Rb2PdBr2Cl2 (Cmmm) by r²SCAN+rVV10 -> formation energy per atom -1.50 eV/atom
KTlSb2O4 (C2) by DFT (r2SCAN) -> formation energy per atom -1.41 eV/atom
HgZn4Te5 (R3m) by DFT-LDA (remark: doubtful: it includes the strain energy of another functional's geometry) -> formation energy per atom -0.31 eV/atom
Ni2Ga2Al (P-3m1) by DFT (r2SCAN) -> formation energy per atom -0.51 eV/atom
KAgCl2 (Cmcm) by r²SCAN+rVV10 -> formation energy per atom -1.45 eV/atom
MgCdSi (P21/m) by DFT (r2SCAN) -> formation energy per atom -0.04 eV/atom
ordered Hf0.5Zr0.5W2 (F-43m) by DFT (r2SCAN) -> formation energy per atom -0.15 eV/atom
W5RhIr4 (P4/mmm) by DFT (r2SCAN) -> formation energy per atom -0.27 eV/atom
RbCrUO6 (P21/c) by r²SCAN+U -> formation energy per atom -2.61 eV/atom
Mn2Cm3Sb3O14 (R-3m) by r²SCAN+U -> formation energy per atom -2.51 eV/atom
CrVZrN3 (P3m1) by SOGGA11 -> formation energy per atom -1.07 eV/atom
CsBeMnS3 (Cmcm) by DFT (r2SCAN) -> formation energy per atom -1.18 eV/atom
Ta5W4Al (P4/mmm) by r²SCAN+SOC (remark: doubtful: it includes the strain energy of another functional's geometry) -> formation energy per atom -0.13 eV/atom
Mg4MnTe4Se (I-4) by hybrid DFT (HSE06) -> formation energy per atom -1.05 eV/atom
Co6Ni9Ga (R-3m) by DFT (r2SCAN) -> formation energy per atom -0.01 eV/atom
Rb2CaNp3O12 (C2/m) by DFT (r2SCAN) -> formation energy per atom -2.77 eV/atom
TiRh4Zn2Ga (P4/mmm) by PET-OMat-S (machine-learned potential) -> formation energy per atom -0.69 eV/atom
Cu4Zn3Al2 (P-3m1) by DFT (r2SCAN) -> formation energy per atom -0.14 eV/atom
ScMg2Ga3 (P4/mmm) by DFT (r2SCAN) -> formation energy per atom -0.28 eV/atom
CaHfTeO6 (P-31c) by DFT (r2SCAN) -> formation energy per atom -2.55 eV/atom
La4Ni4Bi3Sb5 (P-4m2) by r²SCAN+rVV10 -> formation energy per atom -0.82 eV/atom
KRuO3 (Pm-3m) by vdW-DF-C09 (remark: doubtful: it includes the strain energy of another functional's geometry) -> formation energy per atom -1.46 eV/atom
Mg4RhPt2Au (R-3m) by DFT (r2SCAN) -> formation energy per atom -0.72 eV/atom
Sr2InAg4Ga3 (P-4m2) by DFT (r2SCAN) -> formation energy per atom -0.32 eV/atom